DFT results

r²SCAN+D3(BJ) run on CuLi3Cl4(11-20) surface (space group R3m, rhombohedral), 5.7 Å thin film finished: surface energy = 0.3 J/m²
r²SCAN run on yttrium tantalate(110) surface (space group I41/amd, tetragonal) finished: surface energy = 0.9 J/m²